DFT results

Within r²SCAN, MgMnPt4Al2 in R-3m is found to have a resistivity times mean free path along worst axis of 9.95 ×10⁻¹⁶ Ω m² and a spin polarisation of current of 13 %.
Within r²SCAN, the (10-1) surface of Zn2Si2SbAs3 in C2 is found to have a surface energy of 0.75 J/m².
Within r²SCAN, In2Te3 in I41md (remark: signs depend on the cell's orientation) is found to have a second-harmonic coefficient (d33) of 18.8 pm/V and a second-harmonic coefficient (d31) of -7.92 pm/V.
Pt2VS6 in P-1, No. 2 was studied in r²SCAN+rVV10, where its elastic constant (C24) equals -2.1 GPa, its elastic constant (C25) equals -1.9 GPa, its elastic constant (C26) equals -32.0 GPa, its elastic constant (C34) equals -4.8 GPa, its elastic constant (C35) equals -16.8 GPa and its elastic constant (C36) equals -4.9 GPa.
Within r²SCAN+rVV10 with HSE06 band edges, Se on S's site in W2SeS3 in Pm (site 1a at 0.5 0 0.76, in the growth that favours it most) is found to have a formation energy with Fermi level at valence band top (charge 0) of 0.03 eV.
Within r²SCAN+U, Ca4MgNi3Si8O24 in C2, No. 5 is found to have a shear modulus of 70.7 GPa, a Young's modulus of 178 GPa, a Poisson ratio of 0.26, a density of 3.68 g/cm³, a hydrostatic bulk modulus of 118 GPa and a universal anisotropy index of 0.37.
Within PBEsol, Nb3CN2 in Immm, No. 71 is found to have a density of states within about 0.2 eV of the Fermi level of 0.423 states/eV per atom.
Within r²SCAN+U, Li2CdCoF6 in R3, No. 146 is found to have a nearest neighbours (Li–F) of 1.92 Å, a nearest neighbours (Co–F) of 2.03 Å and a nearest neighbours (Cd–F) of 2.18 Å.
Mo on Nb's site in Nb2O2(Se2O5)(SeO3)2 in Pc (site 2a at 0 0.0 0) was studied in HSE06, where its transition level above valence band (+1/0) equals 1.78 eV, its transition level below conduction band (+1/0) equals 1.93 eV, its transition level above valence band (0/-1) equals 2.90 eV, its transition level below conduction band (0/-1) equals 0.81 eV, its transition level above valence band (-1/-2) equals 3.08 eV and its transition level below conduction band (-1/-2) equals 0.63 eV.
Within r²SCAN, La2Pd2GeP in P-6m2, No. 187 is found to have a field gradient Vzz (La) of -3.19 ×10²¹ V/m², a field gradient's asymmetry (La) of 0.00, a quadrupole coupling size (La) of 15.9 MHz, a highest NQR line (La) of 3.41 MHz, a field gradient Vzz (Ge) of -3.09 ×10²¹ V/m² and a field gradient's asymmetry (Ge) of 0.00.
Within r²SCAN, Ba2In2Si3O10S in Pca21, No. 29 is found to have an electron mass (along b) of 0.38 m_e, an electron mass (along a) of 0.51 m_e and an electron mass (along c) of 0.54 m_e.
Within r²SCAN, Ca6GaN5(10-12) surface in P63/mcm, No. 193 (Ca-terminated, with N, Ca and CaN beneath, from the bulk band edges) is found to have a surface electron affinity of 1.83 eV.
Within HSE06, substitutional Te at the Al(001)/Ge(001) interface, on the Ge site (at a coverage of 1.55 × 10¹⁴ atoms cm⁻²) (remark: a lone dopant may differ; an idealized interface; the same calculation in r2SCAN failed its lab check) is found to have an electron barrier of 0.38 eV and a hole barrier of 0.37 eV.
Within r²SCAN, La2InTe in R-3m is found to have an elastic Debye temperature of 189.6 K.
RbAgH2Cl4 in I222, No. 23 was studied in r²SCAN+rVV10, where its distance to the next valence band equals 0.52 eV.
Within r²SCAN+rVV10, BiPt4Te8 in R-3m, No. 166 is found to have a mean Bader basin volume (Bi) of 30.1 Å³, a mean Bader basin volume (Pt) of 21.0 Å³ and a mean Bader basin volume (Te) of 34.4 Å³.